{"formula": "C10H18N8NiO2", "sg": "P-1, triclinic", "xc": "r²SCAN+rVV10", "bulk modulus divided by modulus of rigidity": 2.18, "speed of sound (longitudinal) [km/s]": 3.71, "transverse speed of sound [km/s]": 1.98, "average sound velocity [km/s]": 2.21, "Debye temperature [K]": 325, "minimum lattice thermal conductivity [W m-1 K-1]": 1.0}